DFT results

| Crystal | Symmetry | Case | Theory | Electronic heat capacity coefficient [mJ/(mol K²)] |
|---|---|---|---|---|
| LaScNi2Sn2 | P-3m1 | - | PBEsol+DMFT | 7.566 |
| FeCo₄Mn | P6/mmm | -1.2% axial strain in the [0001] direction | PBEsol+DMFT | 64.92 |
| Co2PdNi2 | I4/mmm | - | PBEsol+DMFT | 169.10 |
| CrRhNi₂ | F222 | - | PBEsol+DMFT | 35.468 |